Pd₁₅Sb [P4/mmm, No. 123]
functional: r2SCAN
remark: the magnetic order is undecided
net magnetic moment: 2.7 μB/formula unit

EuGe₂P₂ [P4₂mc, No. 105]
functional: PBE+U
remark: another spin order may be lower
magnetic moment: 7.0 μB per formula unit

KBiIr2O6 [R-3]
functional: r2SCAN
net magnetic moment: 0.00 μB/formula unit

CaTi₂O₅ [Pmmn, No. 59]
functional: PBEsol
total spin moment: 0.00 μB per formula unit

TiCo₂Ir [P4/mmm, No. 123]
functional: r2SCAN
remark: the magnetic order is undecided
magnetic moment: 2.79 μB per formula unit

AuFe₂Zn [P4/mmm, No. 123]
functional: LDA
remark: another spin order may be lower
net moment: 5.06 μB/formula unit

LiTb3Ir2 [P-3m1]
functional: r2SCAN
remark: 4f moments left out
total spin moment per formula unit: 0.00 μB

ZnVF5 [C2/c]
functional: LDA+U
remark: other calculations of this phase find no net moment
total spin moment: 2.00 μB per formula unit

gahnite (zinc aluminate)
functional: HSE06
magnetic moment: 0.00 μB/formula unit

Zn₂SiSe₄ [I4̄, No. 82]
functional: HSE06
net magnetic moment: 0.00 μB per formula unit

Cs₃U₂NpS₉ [P3̄m1, No. 164]
functional: r2SCAN+rVV10
net moment: 1.00 μB/formula unit

Ta₂W₄Mo [R3̄m, No. 166]
functional: r2SCAN
magnetic moment: 0.00 μB per formula unit

Hf4TiCrN6 [Cmmm]
functional: PBEsol
remark: another spin order may be lower
total magnetic moment: 2.81 μB/formula unit

Zn₂Al₂Se₅ [Cmc2₁, No. 36]
functional: r2SCAN
total spin moment: 0.00 μB per formula unit

half-Heusler CoMnTe
functional: r2SCAN
total magnetic moment per formula unit: 4.00 μB

NiV(PO4)2 [P21/m]
functional: r2SCAN+U
magnetic moment per formula unit: 0.00 μB

RbPd₂Se₃ [P3̄m1, No. 164]
functional: optB86b-vdW
total magnetic moment per formula unit: 0.00 μB

ZnBeSnSiN4 [I-4]
functional: r2SCAN
net magnetic moment: 0.00 μB/formula unit

LuPaO₄ [P4/mmm, No. 123]
functional: r2SCAN
total moment μ_tot: 0.00 μB per formula unit

PbO2 [I4/m]
functional: r2SCAN
magnetic moment: 0.00 μB per formula unit

TbAlSi₂ [P3̄m1, No. 164]
functional: r2SCAN
remark: 4f moments left out
net magnetic moment: 0.00 μB/formula unit

Sr2FeAgO6 [R-3]
functional: AM05
remark: another spin order may be lower
net moment: 3.52 μB/formula unit

CsAu₂Hg₂ [I4/mmm, No. 139]
functional: r2SCAN+rVV10
net moment per formula unit: 0.00 μB

La₂CI [P6₃/mmc, No. 194]
functional: r2SCAN
magnetic moment: 0.00 μB/formula unit